crystal	space group	system	theory	remark	result
tetragonal LaZn2In2	I4/mmm, no. 139	-	DFT-r2SCAN	-	partial DOS of La 5d states at E_F per eV and La atom 0.62; partial DOS of La 4f states at E_F per eV and La atom 0.088; partial DOS of Zn 3d states at E_F per eV and Zn atom 0.008; partial DOS of In 5s states at E_F per eV and In atom 0.030; partial DOS of In 5p states at E_F per eV and In atom 0.23
triclinic Rb2PbO2	P-1, no. 2	-	r2SCAN+rVV10	-	mean Bader charge on rubidium atoms 0.81 e; mean Bader charge on lead atoms 0.99 e; mean Bader charge on oxygen atoms -1.30 e
trigonal Pb2CdBeSe4	P3m1, no. 156	-	PET-OMat-S (machine-learned potential)	-	ΔH_f -0.4 eV per atom
monoclinic Tl2In3I5	C2/m, no. 12	-	r2SCAN+rVV10	-	ΔH_f -0.6 eV per atom
orthorhombic ZrVW	Imma, no. 74	-	DFT-r2SCAN	-	interband part of Im ε(ω) at a photon energy of 0.5 eV 89; interband part of Im ε(ω) at a photon energy of 0.75 eV 54; interband part of Im ε(ω) at a photon energy of 1 eV 37; interband part of Im ε(ω) at a photon energy of 1.25 eV 34; interband part of Im ε(ω) at a photon energy of 1.5 eV 33; interband part of Im ε(ω) at a photon energy of 2 eV 37
orthorhombic ordered V3Mo0.5W1.5	Amm2, no. 38	-	SG4	-	calculated energy gap 0.0 eV
trigonal KTlCdF6	P312, no. 149	-	DFT-r2SCAN	-	conduction-band density-of-states effective mass 0.78 m0; conduction-band effective DOS at 300 K 1.7e+19 cm^-3; energy difference between the first and second conduction bands 3.93 eV; hole effective mass 10 m0; hole DOS mass m_dh 13 m0; 300 K effective density of valence-band states N_V 1.1e+21 cm^-3
hexagonal BaSn3O4	P-62c, no. 190	-	DFT-r2SCAN	-	powder SHG coefficient 1.06 pm/V; max. d_SHG (all polarizations parallel) 1.54 pm/V; Miller coefficient 0.012 pm/V
hexagonal WRu5	P-62m, no. 189	-	DFT-r2SCAN	-	ΔH_f 0.0 eV per atom
orthorhombic Ra2CeS4	Pbam, no. 55	-	DFT-HSE06	-	calculated min. direct gap 2.38 eV; calculated energy gap including spin-orbit interaction 2.25 eV; calculated lowest direct bandgap including spin-orbit interaction 2.29 eV
monoclinic Ta2Se9	C2/c, no. 15	-	r2SCAN with spin–orbit coupling	-	r2SCAN gap with SOC 0.60 eV
BaAg2GeSe3S	Cm	+1.5% biaxial strain in the (010) plane, other dimensions held	DFT-PBEsol	-	average DOS within approximately ±0.2 eV of the Fermi level 0.012 states/eV per atom; strain energy E_s 3.362 meV per atom; mean in-plane stress σ_∥ (positive = tensile) 1.457 GPa
tetragonal La2Pt3AuSi4	P-4m2, no. 115	Pt_Si^0 (site 1 of 3), 30-atom simulation cell	DFT-HSE06	-	average DOS within approximately ±0.4 eV of the Fermi level 0.390 states/eV per atom
Sc4Ru2GaSn	R-3m	neutral Sc vacancy (next to 1 Ga, 4 Ru, 6 Sc and 3 Sn), 32-atom cell, from the pure elements	PET-OMAD-S (machine-learned potential)	-	defect formation enthalpy ΔH_f 1.6 eV
monoclinic NiPd2Ga8	C2/m, no. 12	-	DFT-r2SCAN	-	real part of the relative permittivity at 633 nm -15; imaginary part of the dielectric constant at a wavelength of 633 nm 27
orthorhombic La3InSe6	Cmc2_1, no. 36	-	r2SCAN+rVV10 and r2SCAN	-	elastic stiffness constant C44 18.3 GPa; elastic stiffness constant C55 17.7 GPa; elastic stiffness constant C66 17.8 GPa
orthorhombic CuSe3Br	Pmna, no. 53	-	DFT-r2SCAN	-	conduction-band density-of-states effective mass 1.7 m0; conduction-band effective DOS at 300 K 5.7e+19 cm^-3; energy difference between the first and second conduction bands 0.00 eV; hole effective mass 2.0 m0; hole DOS mass m_dh 2.3 m0; 300 K effective density of valence-band states N_V 8.5e+19 cm^-3
triclinic In2AlGaB2P6	P1, no. 1	-	DFT-PBEsol	without LO-TO splitting	ω_max(Γ) 697 1/cm
cubic Laves phase HfFe2	-	Ta_Hf, 25% Ta doping	SCAN	-	average DOS within approximately ±0.4 eV of the Fermi level 0.594 states/eV per atom; spin polarization near the Fermi level -15.24 %; total magnetic moment per cell 14.37 Bohr magnetons; max. atomic spin moment m_s 2.205 Bohr magnetons
rhombohedral CuSiAsS	R3m, no. 160	p-type carriers	HSE06 with spin–orbit coupling	-	S at carrier concentration 1e+18 cm⁻³ and T = 900 K 486 uV/K; S at carrier concentration 1e+19 cm⁻³ and T = 900 K 458 uV/K; S at carrier concentration 1e+20 cm⁻³ and T = 900 K 265 uV/K; S at carrier concentration 1e+21 cm⁻³ and T = 900 K 101 uV/K
2H-CuAlO2	P63/mmc	O vacancy	DD-RSH-CAM	further charges may be stable	trap level E_t − E_v (+2/+1) 0.82 eV; trap depth E_c − E_t (+2/+1) 3.52 eV; trap level E_t − E_v (+1/0) 1.72 eV; trap depth E_c − E_t (+1/0) 2.63 eV
monoclinic HfSi2	C2/c, no. 15	Ca_Hf, 1 of 10 replaced	DFT-r2SCAN	-	a-axis lattice constant 3.678 Å; unit cell dimension b 14.81 Å; lattice parameter c 3.643 Å; average distance from the impurity site to the 10 nearest atoms 2.847 Å; volumetric strain based on volume per atom 2.151 %
non-crystalline indium tin silicon oxide (In0.49Sn0.39Si0.12O1.755)	-	-	DFT-r2SCAN	a learned potential made the glass	total dielectric constant (electronic + ionic) 13.074
rhombohedral Mg2Fe3P	R-3m, no. 166	-	DFT-r2SCAN	-	maximum sphere-projected spin moment 2.42 Bohr magnetons
a-Co-Fe-B (28 at.% Fe and 15 at.% B, balance Co)	-	-	DFT-r2SCAN	a learned potential made the glass	mass density ρ_m 8.127 g/cm^3; mean coordination number ⟨r⟩ 12.335; average bond length 2.454 Å; per-atom formation energy 0.025 eV per atom
Er2Ge2O7	P41212	Mg on Er's site	r2SCAN with HSE06 band edges	4f levels left out	trap level E_t − E_v (0/-1) 1.66 eV; trap depth E_c − E_t (0/-1) 4.11 eV
trigonal TiSn2S3Se3	P3m1, no. 156	with the lattice vectors of ZrSn2S3Se3	rVV10	-	lowest zone-centre optic mode frequency (negative when imaginary) -52.61 1/cm
orthorhombic TaNb6Au	Amm2, no. 38	-	DFT-r2SCAN	-	elastic stiffness constant C44 54.1 GPa; elastic stiffness constant C55 56.2 GPa; elastic stiffness constant C66 53.9 GPa
wurtzite ZnO	P63mc	Ag on Zn's site next to F on O's site	DFT-HSE06	-	complex binding energy (Fermi energy at the valence band edge, energy released on pairing) 0.24 eV; complex binding energy (Fermi energy at mid-gap, energy released on pairing) 0.91 eV; complex binding energy (Fermi energy at the conduction band edge, energy released on pairing) 0.91 eV; complex binding energy (neutral pair from neutral constituents, energy released on pairing) 2.30 eV
cubic Li4Mg3ZnAs4	P-43m, no. 215	-	DFT-PBEsol	doubtful	static relative permittivity 14
trigonal Cs3Ca2InCl9	P-3m1, no. 164	-	r2SCAN+rVV10	-	size of the In NMR quadrupolar coupling C_Q 1.22 MHz; In NQR frequency ν_NQR (highest line) 0.203 MHz
orthorhombic perovskite SrZrO3	Pnma, no. 62	mobile electrons	r2SCAN with spin–orbit coupling	-	S at carrier concentration 1e+18 cm⁻³ and T = 300 K -506 uV/K; S at carrier concentration 1e+19 cm⁻³ and T = 300 K -315 uV/K; S at carrier concentration 1e+20 cm⁻³ and T = 300 K -162 uV/K; S at carrier concentration 1e+21 cm⁻³ and T = 300 K -66 uV/K